Computed values

[PET-OMAD-S (machine-learned potential)] pyrargyrite (silver orthothioantimonite): cell volume V (hexagonal axes, Z = 6) = 893.9 Å³
[SevenNet-l3i5 (machine-learned potential)] K4H2O2BrCl in Pm: cell volume V (10 atoms) = 232.3 Å³
[GGA-PBEsol] NbHfB2 in R-3m: cell volume V (hexagonal axes) = 153.3 Å³, number of formula units Z = 3, volume per atom = 12.77 Å³
[PET-OMat-S (machine-learned potential)] Mg2Si2P3Bi in C2: cell volume V = 379.0 Å³, number of atoms in the cell = 16
[PET-OMat-S (machine-learned potential)] ZrSi in Cmcm: cell volume V = 166.3 Å³, number of atoms in the cell = 8, volume per atom = 20.78 Å³
[GGA-PBEsol] RbCs3Fr2H6 in Cm: cell volume V = 728.0 Å³, number of formula units Z = 2, volume per atom = 30.33 Å³
[r²SCAN] ordered Na0.5Rb0.5Au in P4/mmm: cell volume V (4 atoms) = 108.8 Å³, volume per atom = 27.19 Å³
[GGA-PBEsol] Ir2Ni6GeSi7 in Pm: cell volume V = 202.5 Å³, number of formula units Z = 1, volume per atom = 12.66 Å³
[SevenNet-l3i5 (machine-learned potential)] TaW2N3 in P-6m2: cell volume V = 62.23 Å³, number of atoms in the cell = 6, volume per atom = 10.37 Å³
[r²SCAN] Sn2GaSr in C2/c: cell volume V = 447.7 Å³, number of atoms in the cell = 16
[PET-OMat-S (machine-learned potential)] Mg7S5Se2 in R-3m: cell volume V (hexagonal axes) = 784.8 Å³, number of atoms in the cell = 42
[SOGGA11-X] Ca4LiB3N6 in Im-3m: cell volume V (28 atoms) = 361.2 Å³
[r²SCAN] PtSrO3 in Cmcm: cell volume V = 249.2 Å³, number of formula units Z = 4, volume per atom = 12.46 Å³
[PET-OMat-S (machine-learned potential)] MnLi2N2 in P-3m1: cell volume V (Z = 1) = 42.30 Å³
[PET-OMAD-S (machine-learned potential)] B5P2As2Sb in Imm2: cell volume V = 269.8 Å³, number of atoms in the cell = 20, volume per atom = 13.49 Å³
[GFN1-xTB (tight binding)] Sn3Ge5 in P-43m: cell volume V = 216.8 Å³, number of formula units Z = 1
[r²SCAN] NaPH2 in Cmcm: cell volume V (Z = 4) = 290.7 Å³
[r²SCAN] Ir3MgSc2 in Cmmm: cell volume V (12 atoms) = 190.9 Å³, volume per atom = 15.91 Å³
[GGA-PBEsol] Ga4Mn3 in Immm: cell volume V = 190.6 Å³, number of atoms in the cell = 14, volume per atom = 13.61 Å³
[PET-OMat-S (machine-learned potential)] MoV4Ti in F-43m: cell volume V = 349.1 Å³, number of atoms in the cell = 24
[r²SCAN] Pa2FrF11 in Ibam: cell volume V = 1361 Å³, number of formula units Z = 4
[r2SCANh] Ti2CdBaO6 in R3: cell volume V (hexagonal axes) = 364.2 Å³, number of atoms in the cell = 30
[GGA-PBEsol] ordered Al0.5Ga0.5Sb0.25As0.75 in Cmm2: cell volume V (16 atoms) = 388.5 Å³, volume per atom = 24.28 Å³
[r2SCAN+rVV10] MgCdGeCl6 in P42nm: cell volume V (Z = 2) = 434.9 Å³